| compound | space group | functional | total magnetic moment per atom [μ_B/atom] |
|---|---|---|---|
| In4 Sn1 | No. 87 | r2SCAN+rVV10 | 0.00 |
| La3Co2Ge7 | Cmmm | r2SCAN | 0.10 |